Computed values

- TaLaPb2O6 (C2/m, monoclinic): MACE-MPA-0+D3(BJ) (machine-learned potential) unit-cell volume 309.8 Å³, number of formula units Z 2
- KBSiS4 (I-4, tetragonal): DFT (LDA) volume of the conventional unit cell 296.2 Å³, number of formula units Z 2